Calculated properties

manganese chromium oxide MnCr2O4 (Fd-3m) | r2SCAN meta-GGA | crystal density 4.97 g/cc | energy above the lowest-energy combination of other phases -37 meV atom⁻¹ | cohesive energy (E_coh) 5.43 eV/atom [experiment: density = 4.952 g/cm³ (spinel, X-ray)]
nickel indium chromium sulfide NiInCr4S8 (F-43m) | r2SCAN meta-GGA | G-modulus 41.2 GPa | Young modulus 107 GPa | Poisson's ratio ν 0.30 | crystal density 4.19 g/cc | modulus of hydrostatic compression 88.8 GPa | universal anisotropy index (5G_V/G_R + K_V/K_R − 6) 0.04
CmAsO4 (I4_1/a) | r2SCAN shifted to the HSE06 gap | E_onset (direct absorption, α = 1/μm) 5.66 eV | calculated absorption edge offset above E_g 0.12 eV | E_onset (direct absorption, α = 10/μm) 5.99 eV | direct optical absorption coefficient α at λ = 589 nm 0.00 per μm | ideal solar cell efficiency for a 0.5 μm thick absorber with direct absorption only 0.0 %
strontium calcium oxide Sr4CaO5 (I4/m), (110) slab, d_slab = 22.6 Å | HISS | calculated electronic band gap 3.9 eV
Nd3WO6(BO3) (P63) | r2SCAN meta-GGA | B/G ratio 2.22 | v_l 5.51 km/s | shear wave velocity 2.92 km/s | average sound velocity 3.26 km/s | Debye temperature 414 K | lower limit of lattice thermal conductivity 1.1 W/m-K
Mg4ZnHgAs4 (P3m1) | DFT-LDA | average volume per atom 20 Å3/atom
HfLaNO2 (I2_12_12_1) | r2SCAN meta-GGA | convex hull distance ΔE_hull 4 meV atom⁻¹ | cohesive energy (E_coh) 7.26 eV/atom | crystal density 8.68 g/cc | ΔE_f with SOC -3.106 eV/atom
GaS on MoTe2 | HSE06 with r2SCAN's spin-orbit shift | calculated bandgap of MoTe2 1.37 eV | calculated bandgap of GaS 3.30 eV